At the r2SCAN+D3(BJ)-ATM+SOC level, trigonal MgYAu$_2$Hg$_2$ (P$\bar{3}$m1) shows a volume of the conventional unit cell (Z = 1) of 124.8 Å³ and a volume per atom of 20.80 Å³.

At the MACE-MPA-0 (machine-learned potential) level, monoclinic CsAgLi$_2$Sn$_2$S$_4$ (Cm) shows a volume of the conventional unit cell (Z = 2) of 651.6 Å³.

According to GGA-PBEsol, orthorhombic La$_3$CoGa$_{10}$ (Immm) has a volume of the conventional unit cell of 555.2 Å³ and a number of formula units Z of 2.

According to r²SCAN, cubic Nd$_2$Pd$_{21}$As$_6$ (Fm$\bar{3}$m) has a unit cell volume of 1923 Å³, a number of atoms in the cell of 116 and a volume per atom of 16.58 Å³.

According to r2SCAN+U, orthorhombic Cu$_4$VO$_4$ (Cmcm) has a unit cell volume (36 atoms) of 420.8 Å³.

At the r²SCAN level, orthorhombic Ta$_5$In (Cmmm) shows a unit cell volume of 221.5 Å³ and a number of atoms in the cell of 12.

At the r2SCAN+rVV10 level, orthorhombic La$_3$As$_2$Te (Immm) shows a cell volume V of 369.4 Å³ and a number of atoms in the cell of 12.

At the r2SCAN+rVV10 level, monoclinic Y$_6$Ir$_2$Te$_3$Se (C2/m) shows a cell volume of 640.3 Å³, a number of formula units Z of 2 and a volume per atom of 26.68 Å³.

At the r2SCAN+rVV10 level, hexagonal CoTiW$_2$S$_6$ (P$\bar{6}$2m) shows a conventional cell volume of 171.8 Å³ and a number of atoms in the cell of 10.

At the TM level, tetragonal SrRh$_2$SiGe (I4mm) shows a unit-cell volume (Z = 2) of 179.9 Å³ and a volume per atom of 17.99 Å³.

According to r²SCAN, cubic Cs$_2$KRhCl$_6$ (Fm$\bar{3}$m) has a conventional cell volume (40 atoms) of 1203 Å³.

According to PET-OMAD-S (machine-learned potential), chalcopyrite CuGaTe2 (I-42d) has a cell volume of 430.8 Å³ and a number of atoms in the cell of 16.

At the BEEF-vdW level, rhombohedral LiCdAs (R$\bar{3}$m) shows a unit-cell volume (hexagonal axes, Z = 6) of 421.0 Å³.

According to r²SCAN, tetragonal AgAlSiSe$_4$ (I$\bar{4}$) has a unit cell volume (Z = 2) of 357.1 Å³.

According to PET-OMAD-S (machine-learned potential), rhombohedral ordered GeS$_{0.5}$Se$_{0.5}$ (R$\bar{3}$m) has a cell volume (hexagonal axes) of 242.8 Å³ and a number of atoms in the cell of 12.

According to r²SCAN, tetragonal InSbO$_4$ (P4/m) has a volume of the unit cell of 369.4 Å³ and a number of formula units Z of 4.

At the MACE-MPA-0 (machine-learned potential) level, AlBP2 (R3m) shows a cell volume (hexagonal axes) of 192.7 Å³ and a number of atoms in the cell of 12.

At the r²SCAN level, orthorhombic Cu$_5$Te$_2$Br (Pnma) shows a volume of the unit cell (64 atoms) of 1237 Å³.

According to GGA-PBE, B1 YAs has a unit cell volume (Z = 4) of 197.2 Å³.

According to GGA-PBEsol, Mg2BiN (R-3m) has a volume of the unit cell (hexagonal axes, 12 atoms) of 209.1 Å³.

According to HSE, monoclinic Cu$_3$Bi$_3$Te$_5$Se (Cm) (remark: doubtful: the cells may differ in a second way, such as a distortion that only some of them made, so their differences needn't come from the stated change) has a conventional cell volume of 687.2 Å³ and a number of formula units Z of 2.

According to r²SCAN, Mn5Si3-type Y$_5$Si$_3$ has a unit-cell volume (Z = 2) of 396.0 Å³.

At the GGA-PBEsol level, rutile-type MgH$_2$ shows a cell volume V of 60.06 Å³, a number of atoms in the cell of 6 and a volume per atom of 10.01 Å³.

According to LDA, rhombohedral AgSn$_2$Sb (R$\bar{3}$m) has a cell volume (hexagonal axes, Z = 3) of 296.6 Å³ and a volume per atom of 24.72 Å³.